Simulation summary

| Compound | Space group | System | Method | Defect formation energy at mid-gap under the most favorable growth conditions [eV] |
|---|---|---|---|---|
| cubic gallium aluminum phosphide Ga$_7$AlP$_8$ | F$\bar{4}$3m | vanadium at the gallium position | the study of a defect (r2SCAN, against HSE06's band edges) | 1.44 |